{"compound": "BaCaF", "space_group": "P4/nmm", "method": "r2SCAN+rVV10", "unit-cell volume (Z = 2) [Å³]": 206.0, "volume per atom [Å³]": 34.34}
{"compound": "GaAgTe2", "space_group": "C2/m, monoclinic", "method": "MACE-MPA-0 (machine-learned potential)", "unit-cell volume (Z = 2) [Å³]": 203.0}